Calculated properties

Crystal & Symmetry & Functional & Gain of a non-collinear order over the lowest collinear one [meV per magnetic atom] & Gain of a non-collinear order with the crystal held [meV per magnetic atom] & Gain of a non-coplanar order over the lowest flat or collinear one [meV per magnetic atom] & Gain of the lowest order found, collinear or not, over the try's own [meV per magnetic atom] & Angle between the nearest spins that lie on no one line [°] & Net moment per magnetic atom with spins free to turn [μB] \\
\hline
Tc8Mn3Cu3Ca2O24 & No. 200 & r2SCAN+U & 11.2 & 13.0 & 0.0 & 11.2 & 114 & 0.61 \\